Simulation summary

crystal  symmetry  case  theory  volume that one added Al atom takes up [Å³]  change of the cell's net moment with one Al atom added [μB]
Ge5Si11  P1  interstitial Al  r²SCAN  10.8  0.00